{"compound": "CuZn2GaS4", "space_group": "I-42m", "system": "Al on Zn's site, in the growth that favours it most", "method": "r2SCAN with HSE06 band edges", "midgap formation energy [eV]": 0.30}
{"compound": "YPSe3S", "space_group": "P-1", "system": "nitrogen atom occupying a sulfur lattice site, Δμ at the growth limit of lowest defect ΔHf", "method": "r2SCAN+rVV10 with HSE06 band edges", "midgap formation energy [eV]": 1.63}
{"compound": "alphaII-VO(PO4)", "system": "oxygen self-interstitial, Δμ at the growth limit of lowest defect ΔHf", "method": "r2SCAN+rVV10 with HSE06 band edges", "remark": "further charges may be stable", "midgap formation energy [eV]": 2.78}
{"compound": "anti-bixbyite Mg3As2", "system": "carbon atom occupying an arsenic lattice site, 8a site at x = 0, y = 0, z = 0, growth conditions giving the lowest defect formation energy", "method": "r2SCAN with HSE06 band edges", "remark": "further charges may be stable", "midgap formation energy [eV]": 1.55}
{"compound": "Na2Ca3Si6O16", "space_group": "P-1", "system": "interstitial H, in the growth that favours it most", "method": "r2SCAN with HSE06 band edges", "midgap formation energy [eV]": 1.45}
{"compound": "Ag2InGaO4", "space_group": "P-3m1", "system": "gallium vacancy, in equilibrium with the host's decomposition products", "method": "r2SCAN with HSE06 band edges", "remark": "further charges may be stable", "midgap formation energy [eV]": 4.49}
{"compound": "ZnGeAsP", "space_group": "Cc", "system": "germanium vacancy, Δμ at the growth limit of lowest defect ΔHf", "method": "r2SCAN with HSE06 band edges", "midgap formation energy [eV]": 1.66}
{"compound": "ThNI", "space_group": "P4/nmm", "system": "tellurium atom occupying an iodine lattice site, Δμ at the growth limit of lowest defect ΔHf", "method": "r2SCAN+rVV10 with HSE06 band edges", "midgap formation energy [eV]": 0.30}